Simulation summary

crystal; symmetry; theory; result
BiHgO2Cl; No. 11; r2SCAN+rVV10 shifted to the HSE06 gap; "static index of refraction (electronic only) 2.20; ion-clamped dielectric constant 4.84; RI at 589 nm 2.29; optical birefringence (λ → ∞) 0.101; Δn at 589 nm 0.098; Abbe no. 16"
Sr3PbNiO6; No. 167; r2SCAN+U; "average on-site force constant of Sr 118 N/m; average on-site force constant of Pb 316 N/m; average on-site force constant of Ni 221 N/m; average on-site force constant of O 130 N/m"
Ni7Rh2Pd; P-1; DFT-r2SCAN; "zz component of the Rh electric-field-gradient tensor in its principal axis system 0.78 ×10²¹ V/m²; asymmetry parameter of the electric field gradient at Rh 0.96; zz component of the Pd electric-field-gradient tensor in its principal axis system 0.74 ×10²¹ V/m²; asymmetry parameter of the electric field gradient at Pd 0.49; magnitude of the Pd quadrupole coupling constant 11.8 MHz; maximum palladium nuclear quadrupole resonance (NQR) frequency 3.40 MHz"
Mg3B6C8; No. 173; DFT-r2SCAN; bulk elastic modulus 160 GPa